With r2SCAN+D4, we obtain for 1T'''-molybdenum disulphide a unit-cell volume of 166.5 Å³ and a number of atoms in the cell of 9.

Calculations on OsThH<sub>6</sub> in R-3m, No. 166 with PBEsol0 yield a unit cell volume (hexagonal axes, 24 atoms) of 199.8 Å³ and a volume per atom of 8.326 Å³.

Calculations on V<sub>3</sub>B<sub>2</sub> in P4/mbm, No. 127 with r2SCAN yield a unit cell volume of 98.01 Å³ and a number of atoms in the cell of 10.

With PBEsol, we obtain for Cs2AgAlCl6 in Fm-3m a unit cell volume of 1030 Å³, a number of atoms in the cell of 40 and a volume per atom of 25.74 Å³.

With r2SCAN+rVV10, we obtain for InMgLuSrSe<sub>5</sub> in Cmc2<sub>1</sub>, No. 36 a cell volume V of 897.1 Å³ and a number of atoms in the cell of 36.

Calculations on oxygen in P4<sub>1</sub>2<sub>1</sub>2, No. 92 with MACE-MPA-0+D3(BJ) (machine-learned potential) yield a volume of the conventional unit cell (8 atoms) of 182.6 Å³.

Calculations on Al<sub>3</sub>Ni<sub>2</sub>Co<sub>3</sub>Zr<sub>4</sub> in Amm2, No. 38 with r2SCAN+rVV10 yield a cell volume V (24 atoms) of 352.8 Å³.

Calculations on Zn4Ga in C2/m with r2SCAN yield a volume of the conventional unit cell of 153.5 Å³ and a number of formula units Z of 2.

Calculations on Li2SrO2 in P-3m1 with r2SCAN yield a cell volume V of 59.80 Å³, a number of atoms in the cell of 5 and a volume per atom of 11.96 Å³.

Calculations on Mg2VSbO6 in R3 with r2SCAN+U yield a cell volume V (hexagonal axes) of 316.5 Å³ and a number of formula units Z of 3.

Calculations on C<sub>18</sub>H<sub>14</sub>N<sub>4</sub>S<sub>3</sub> in C2/c, No. 15 with r2SCAN+rVV10 yield a unit cell volume of 1624 Å³ and a number of atoms in the cell of 156.

With r2SCAN+rVV10, we obtain for OsHBrCl<sub>6</sub> in P1, No. 1 a unit-cell volume of 231.4 Å³, a number of formula units Z of 1 and a volume per atom of 25.71 Å³.

Calculations on dimanganese arsenide in P4/nmm, No. 129 with PBEsol yield a unit-cell volume of 79.08 Å³, a number of formula units Z of 2 and a volume per atom of 13.18 Å³.

Calculations on La<sub>4</sub>PbSe<sub>3</sub> in I4/mmm, No. 139 with r2SCAN+rVV10 yield a conventional cell volume of 483.7 Å³ and a number of formula units Z of 2.

With r2SCAN, we obtain for Ru<sub>2</sub>CoS<sub>4</sub> in R3m, No. 160 a unit cell volume (hexagonal axes) of 685.0 Å³ and a number of formula units Z of 6.

Calculations on SnRu<sub>4</sub>N<sub>2</sub>O in P-6m2, No. 187 with r2SCAN yield a cell volume V of 96.15 Å³ and a number of formula units Z of 1.

Calculations on Mg2SbTe2 in P63/mmc with r2SCAN+D4 yield a volume of the conventional unit cell (Z = 2) of 282.7 Å³ and a volume per atom of 28.27 Å³.

With SevenNet-l3i5 (machine-learned potential), we obtain for Fe8SbAs3 in I4mm (remark: doubtful: it relaxed to a cell whose proportions differ from the given one's by over 8%) a unit cell volume (24 atoms) of 318.9 Å³.

With r2SCAN, we obtain for VTiMgO<sub>4</sub> in P4<sub>1</sub>22, No. 91 a volume of the unit cell of 300.7 Å³, a number of atoms in the cell of 28 and a volume per atom of 10.74 Å³.

Calculations on ordered Hg<sub>0.25</sub>Cd<sub>0.75</sub>Se in Pmn2<sub>1</sub>, No. 31 with r2SCAN+rVV10 yield a unit cell volume (16 atoms) of 457.0 Å³.

Calculations on FeLi<sub>2</sub>S<sub>3</sub> in C2/m, No. 12 with PBEsol yield a volume of the unit cell (24 atoms) of 354.1 Å³ and a volume per atom of 14.75 Å³.

Calculations on Ni<sub>2</sub>Nb in Immm, No. 71 with PBEsol yield a unit-cell volume of 75.78 Å³, a number of formula units Z of 2 and a volume per atom of 12.63 Å³.

Calculations on GeSi<sub>3</sub>O<sub>8</sub> in C2, No. 5 with rigid-ion Morse (force field) yield a cell volume V of 347.7 Å³ and a number of formula units Z of 2.

Calculations on Zn<sub>2</sub>CaGe<sub>2</sub> in I4/mmm, No. 139 with PBE yield a unit cell volume (10 atoms) of 199.1 Å³.